First-principles data

1. Eu2O12S3 (space group R-3c): r2SCAN E_form -2.09 eV/atom
2. ordered PbGe0.25Sn0.75 (space group Cm): HSE06 E_form 0.18 eV/atom
3. AgInSb2Se4Te2Tl2 (space group C2/m): r2SCAN E_form -0.37 eV/atom
4. LaY2Co4Ga2 (space group C2/m): PET-OMat-S (machine-learned potential) E_form -0.37 eV/atom